Calculated properties

orthorhombic Ba2Ac2Te5 (Cmce) by r2SCAN+rVV10 → unit cell volume (Z = 4) 1382 Å³
LaMgGeH (P4/nmm) by r2SCAN → unit cell volume (Z = 2) 152.0 Å³
w-BN (P6_3mc) by PBEsol+D3(BJ) → unit cell volume (4 atoms) 23.26 Å³, volume per atom 5.815 Å³
tetragonal GaAs (P4_2/mnm) by LDA → unit cell volume (Z = 4) 188.7 Å³
MnZn (Pm-3m) by LDA → unit cell volume 24.31 Å³, number of atoms in the cell 2
rhombohedral BiAlO3 (R3m) by PBEsol → unit cell volume (hexagonal axes) 166.5 Å³, number of atoms in the cell 15
monoclinic Cd2Hg2ZnSe5 (Cm) by r2SCAN → unit cell volume (20 atoms) 555.1 Å³
hexagonal MoReS4 (P-6m2) by rev-vdW-DF2 → unit cell volume 105.6 Å³, number of atoms in the cell 6
rhombohedral Rb2CaSe2O8 (R-3m) by r2SCAN → unit cell volume (hexagonal axes, Z = 3) 609.9 Å³, volume per atom 15.64 Å³
rhombohedral Hf2Zr2C3N (R-3m) by PBEsol → unit cell volume (hexagonal axes, Z = 3) 295.0 Å³, volume per atom 12.29 Å³
monoclinic ZrPtS2Se2 (P2/m) by LDA+SOC → unit cell volume 124.0 Å³, number of atoms in the cell 6
trigonal HfTi2ZrN4 (P3m1) by MACE-MPA-0 (machine-learned potential) → unit cell volume 85.82 Å³, number of formula units Z 1, volume per atom 10.73 Å³
orthorhombic ZrGeO4 (Cmmm) by SevenNet-0 (machine-learned potential) → unit cell volume (Z = 2) 138.0 Å³
tetragonal YTi2N3 (I4/mmm) by HSE06 → unit cell volume (12 atoms) 133.2 Å³
monoclinic NaLaS2 (P2/m) by r2SCAN → unit cell volume (Z = 3) 305.4 Å³
rhombohedral Ba2NF (R-3m) by r2SCAN+D4 → unit cell volume (hexagonal axes) 272.9 Å³, number of formula units Z 3